Calculated properties

r2SCAN gives ordered Na<sub>2</sub>AgAs<sub>0.5</sub>P<sub>0.5</sub> (space group Amm2, #38) a Cv (T = 50 K) of 38.4 J/(mol K), a Cv (T = 100 K) of 71.6 J/(mol K), a Cv (T = 200 K) of 90.8 J/(mol K), a Cv (T = 298 K) of 95.6 J/(mol K), a Cv (T = 600 K) of 98.8 J/(mol K) and a Cv (T = 1000 K) of 99.2 J/(mol K).
r2SCAN+U gives Ba3TiNb2O9 (space group P-3m1) a Cv (T = 50 K) of 50 J/(mol K), a Cv (T = 100 K) of 134 J/(mol K), a Cv (T = 200 K) of 253 J/(mol K), a Cv (T = 298 K) of 308 J/(mol K), a Cv (T = 600 K) of 356 J/(mol K) and a Cv (T = 1000 K) of 368 J/(mol K).